DFT results

* Cd6TeS2Se3 [C2, #5]: PBE unit cell volume (24 atoms) 712.2 Å³, volume per atom 29.68 Å³
* Re3PdSi4 [R3]: r²SCAN volume of the unit cell (hexagonal axes, 24 atoms) 327.6 Å³, volume per atom 13.65 Å³
* KAlSnO4 [I-4]: SOGGA11 unit cell volume (Z = 2) 277.5 Å³, volume per atom 19.82 Å³
* Mg2ZnO3 [I4/mmm, #139]: PET-OMat-S (machine-learned potential) unit cell volume 118.1 Å³, number of atoms in the cell 12